Simulation summary

When Ca5O4Se (C2/m) is calculated with GGA-PBEsol, the formation energy from the elements is -2.73 eV per atom. When CdZn2Te3 (Cc) is calculated with r2SCAN+rVV10, the formation energy from the elements is -0.52 eV per atom. When ZrClBr2 (Cmcm) is calculated with r2SCAN+D3(BJ), the formation energy from the elements is -1.89 eV per atom. When CsZnBiBr6 (P312) is calculated with r2SCAN+D3(BJ), the formation energy from the elements is -1.33 eV per atom. When In2HfO5 (P21/c) is calculated with r²SCAN, the formation energy from the elements is -2.52 eV per atom. We ran r²SCAN on SnGeSi8 (Cm) and found that its formation energy from the elements is 0.05 eV per atom. When Nb2VMn3 (P63/mmc) is calculated with r²SCAN, the formation energy from the elements is -0.09 eV per atom. We ran r2SCAN+rVV10 on Hf3CuO (Cmcm) and found that its formation energy from the elements is -1.24 eV per atom. We ran r²SCAN on Li6US6 (R-3m) and found that its formation energy from the elements is -1.45 eV per atom. When AgCuPa2N4 (P-6m2) is calculated with HSE, the formation energy from the elements is -1.12 eV per atom. We ran r2SCAN+rVV10 on FrTlO (C2/m) and found that its formation energy from the elements is -1.08 eV per atom. We ran r²SCAN on Cu2PdIn (F-43m) and found that its formation energy from the elements is -0.19 eV per atom.